- copper germanide in P6₃/mmc: r2SCAN, Reuss's bound at 300 K bulk modulus (Reuss bound) at 300 K calculated with r²SCAN 131.9 GPa